First-principles data

Formula  Symmetry  Theory  Result
LaOsO5  C2/c  DFT-r2SCAN  conventional cell volume (Z = 4) 428.4 Å³
Nb3Ni3Si2B  P-62m  DFT-PBE  conventional cell volume 116.2 Å³; number of formula units Z 1
Ta2NbTiSi4  Pmm2  DFT-PBEsol  conventional cell volume 122.8 Å³; number of atoms in the cell 8
TiPt7  I4/mmm  DFT-r2SCAN  conventional cell volume (16 atoms) 242.9 Å³
ZrTiAs2  P-6m2  MS-PBEl  conventional cell volume 150.3 Å³; number of formula units Z 2; volume per atom 18.79 Å³
C2N4O4Se3  C2/c  r2SCAN+D4  conventional cell volume (52 atoms) 832.6 Å³
Pb5Bi2S8  P-3m1  r2SCAN+rVV10  conventional cell volume 392.2 Å³; number of atoms in the cell 15; volume per atom 26.15 Å³
HgZn2SSe2  I-4m2  DFT-r2SCAN  conventional cell volume 284.2 Å³; number of formula units Z 2
HfSn3Se8  I-42m  DFT-PBEsol  conventional cell volume 598.6 Å³; number of formula units Z 2
CrRh2Pb  I4/mmm  DFT-PBEsol  conventional cell volume 123.2 Å³; number of atoms in the cell 8
KMgZnBO3Cl2  R3  MS-B86bl  conventional cell volume (hexagonal axes) 607.2 Å³; number of formula units Z 3; volume per atom 22.49 Å³
HfSnPt2Se8  P2/m  r2SCAN+rVV10  conventional cell volume 285.7 Å³; number of atoms in the cell 12
Zn4SSe2Te  I-42m  BEEF-vdW  conventional cell volume 392.3 Å³; number of formula units Z 2
SrIn4Se7  Pmn21  r2SCAN+rVV10  conventional cell volume 728.6 Å³; number of formula units Z 2; volume per atom 30.36 Å³
VMoF8  P21  r2SCAN+U+rVV10  conventional cell volume (20 atoms) 276.6 Å³; volume per atom 13.83 Å³
MnSn3Se4  R3  DFT-r2SCAN  conventional cell volume (hexagonal axes) 652.8 Å³; number of formula units Z 3
LiBaYTe3  Cmcm  r2SCAN+rVV10  conventional cell volume 771.1 Å³; number of formula units Z 4; volume per atom 32.13 Å³
Mg2CdIr9  Imm2  HSE12  conventional cell volume (Z = 2) 345.1 Å³
Cu3TaSe3Te  R3m  PET-OMat-S (machine-learned potential)  conventional cell volume (hexagonal axes) 581.3 Å³; number of atoms in the cell 24
GePb5C2  P3m1  DFT (LDA)  conventional cell volume (8 atoms) 189.5 Å³; volume per atom 23.69 Å³
TaNbN2  P4/mmm  vdW-DF-cx  conventional cell volume 42.69 Å³; number of atoms in the cell 4; volume per atom 10.67 Å³
Rh2Mo3O12  Pbcn  r2SCAN+U  conventional cell volume (68 atoms) 1100 Å³
CoPtNi4  P2/m  PET-OMat-S (machine-learned potential)  conventional cell volume (Z = 1) 70.14 Å³; volume per atom 11.69 Å³
ZnNiO2  P4/mmm  r2SCAN+U+rVV10  conventional cell volume (Z = 1) 37.36 Å³; volume per atom 9.340 Å³
ordered Ta1.5Nb0.5Rh2In  Amm2  DFT-PBEsol  conventional cell volume 332.0 Å³; number of atoms in the cell 20; volume per atom 16.60 Å³
In5Sn7  I4mm  PET-MAD-S 1.6 (machine-learned potential)  conventional cell volume 707.9 Å³; number of atoms in the cell 24
PuGa2  Fd-3m  DFT-r2SCAN  conventional cell volume (Z = 8) 469.1 Å³
CrB4  Pnnm  DFT-PBEsol  conventional cell volume 72.09 Å³; number of atoms in the cell 10
CaZnO2  R-3m  rigid-ion Morse (force field)  conventional cell volume (hexagonal axes) 135.1 Å³; number of atoms in the cell 12
Cd3PbTe4  Pm-3m  TM  conventional cell volume 229.9 Å³; number of formula units Z 1; volume per atom 28.74 Å³
NbW2S3Te3  Cm  r2SCAN+D3(BJ)  conventional cell volume 407.2 Å³; number of atoms in the cell 18; volume per atom 22.62 Å³
B2NP  P-6m2  r2SCAN+D3(BJ)  conventional cell volume 53.08 Å³; number of atoms in the cell 4